Calculations on Ge₂Sb₂Se₅ (space group #156) with MACE-MPA-0 (machine-learned potential) (remark: doubtful: it includes the strain energy of another functional's geometry) yield an E − E(P-3m1 order, 29% unlike pairs) of 34.33 meV per atom.